Computed values

With r²SCAN+rVV10, we obtain for Ti5As2 in Pmc21 a net magnetic moment of 0.00 μB per formula unit.
With vdW-DF2, we obtain for RuFe in Cmmm (remark: another spin order may be lower) a magnetic moment per formula unit of 3.38 μB.